DFT results

HSE06 run on magnesium oxide in Fm-3m finished: calculated band gap = 6.59 eV; vs experimental value: band gap 7.5 eV (cubic)
HSE06 run on CsKSn2P2 in P63/mmc finished: calculated band gap = 0.99 eV
DD-r²SCANH with spin-orbit coupling run on Cs2NaLuF6 in Fm-3m finished: calculated band gap = 12.28 eV
r²SCAN run on yttrium thiophosphate in I-4 finished: calculated band gap = 1.80 eV